Crystal, Symmetry, System, Method, Result
CaMgSn, Pnma, -, r²SCAN, calculated E_gap 0.00 eV
potassium tetrachromate (K₂Cr₄O₁₃), Pc, -, HSE, calculated minimum direct band gap 3.34 eV; bandgap calculated with spin–orbit coupling (SOC) 3.34 eV
LiCu₂Si(111) surface, Fm3̄m, "Li termination above Cu and, on the other side, Cu termination above Si", r²SCAN, mean specific surface energy 1.07 J/m^2; mean direction-averaged surface stress (tensile positive) 0.5 N/m
TlIF4, C2/c, -, r²SCAN, EFG Vzz (Tl) -3.12 ×10²¹ V/m²; asymmetry parameter η of the Tl EFG tensor 0.46; EFG Vzz (I) -222 ×10²¹ V/m²; asymmetry parameter η of the I EFG tensor 0.01; abs(CQ) for I 3701 MHz; max. NQR freq. (I) 1110 MHz
ScZr₂MgN, P4/mmm, (001) plane strained biaxially by +0.8%, r²SCAN, wavenumber of the lowest-lying optical phonon at the Brillouin zone centre (negative if imaginary) 183.5 cm⁻¹
As2S3O12, P21/c, -, r2SCAN+rVV10, number of electrons in occupied 4s states per As atom 1.6; occupied As 4s band centre relative to the VBM -6.95 eV; number of electrons in occupied 4p states per As atom 1.6; occupied As 4p band centre relative to the VBM -4.36 eV; number of electrons in occupied 3p states per S atom 1.3; occupied S 3p band centre relative to the VBM -6.04 eV
LaZr₂Co₉, R3̄m, -, r²SCAN, closest Co–Co contact distance 2.39 angstrom; shortest Zr–Co bond length 2.83 angstrom; shortest La–Co bond length 2.89 angstrom
Ti₂Pb, P6₃/mmc, -, PET-OMat-S (machine-learned potential), bulk modulus B0 100 GPa
CsCrUS₄, P1̄, -, r2SCAN+rVV10, m*h (3° off [110]) 2.8 mₑ; m*h (3° off [11̄0]) 6.8 mₑ
cubic sodium antimonide, Fm3̄m, holes in the valence band, HSE06 with spin–orbit coupling, Seebeck coefficient at 600 K and a carrier concentration of 1e+18 cm⁻³ 650 uV/K; Seebeck coefficient at 600 K and a carrier concentration of 1e+19 cm⁻³ 452 uV/K; Seebeck coefficient at 600 K and a carrier concentration of 1e+20 cm⁻³ 262 uV/K; Seebeck coefficient at 600 K and a carrier concentration of 1e+21 cm⁻³ 111 uV/K
V1.25Al0.75O3, C2/c, random alloy, r2SCAN+U, average V–O nearest-neighbor distance 2.02 angstrom; average Al–O nearest-neighbor distance 1.94 angstrom
TaPt₂SSe₅, P3m1, "(0001) biaxial strain, ε∥ = +1.6%, ε⊥ = 0", rVV10, wavenumber of the lowest-lying optical phonon at the Brillouin zone centre (negative if imaginary) 18.71 cm⁻¹